DFT results

TiTaCSi [Pmm2] was studied in PET-MAD-S 1.6 (machine-learned potential), where its lowest optical phonon at the zone centre (negative if imaginary) equals 96.17 cm⁻¹.

Within DFT (PBEsol), HfSc2Au [P4/mmm] is found to have a lowest optical phonon at the zone centre (negative if imaginary) of 78.78 cm⁻¹.

Within MACE-MPA-0 (machine-learned potential), Sr2RuAlO6 [Fm-3m] (remark: not the ground state) is found to have a lowest optical phonon at the zone centre (negative if imaginary) of -32.67 cm⁻¹.

Within DFT (PBEsol), ZnBeSe2 [I-42d] (+4.5% shear strain between [110] and [001]) is found to have a lowest optical phonon at the zone centre (negative if imaginary) of 84.68 cm⁻¹, a mean electronic relative permittivity of 6.748 and a long-wavelength refractive index (mean over directions) of 2.598.